Simulation summary

compound	space group	method	result
Ba2CuGe	R3m	r²SCAN+rVV10	copper electric field gradient (EFG) asymmetry parameter 0.00; germanium electric field gradient (EFG) asymmetry parameter 0.00
hexagonal RhBa6Sb2	P-62m	r²SCAN+rVV10	rhodium electric field gradient (EFG) asymmetry parameter 0.00; principal EFG component V_zz at the Sb site -2.35 ×10²¹ V/m²; antimony electric field gradient (EFG) asymmetry parameter 0.00; Sb quadrupolar coupling constant C_Q (absolute value) 30.9 MHz; maximum antimony nuclear quadrupole resonance (NQR) frequency 9.27 MHz
tetragonal Pt5TaMg4	P4/mmm	r²SCAN	tantalum electric field gradient (EFG) asymmetry parameter 0.00
trigonal RbK2GdP2O8	P-3m1	r²SCAN	gadolinium electric field gradient (EFG) asymmetry parameter 0.00; Gd quadrupolar coupling constant C_Q (absolute value) 75.5 MHz; maximum gadolinium nuclear quadrupole resonance (NQR) frequency 37.8 MHz; principal EFG component V_zz at the P site -3.12 ×10²¹ V/m²; phosphorus electric field gradient (EFG) asymmetry parameter 0.00
rhombohedral Bi6AuPd	R-3	r²SCAN+rVV10	palladium electric field gradient (EFG) asymmetry parameter 0.00; principal EFG component V_zz at the Bi site -19.5 ×10²¹ V/m²; bismuth electric field gradient (EFG) asymmetry parameter 0.54
trigonal Hg2PbCs3F9	P-3m1	r²SCAN	lead electric field gradient (EFG) asymmetry parameter 0.00
Ni3MoTe4	P-43m	r²SCAN	tellurium electric field gradient (EFG) asymmetry parameter 0.00
hexagonal CuPtNb	P-6m2	r²SCAN	niobium electric field gradient (EFG) asymmetry parameter 0.00; Nb quadrupolar coupling constant C_Q (absolute value) 10.7 MHz; maximum niobium nuclear quadrupole resonance (NQR) frequency 1.79 MHz; principal EFG component V_zz at the Cu site 5.27 ×10²¹ V/m²; copper electric field gradient (EFG) asymmetry parameter 0.00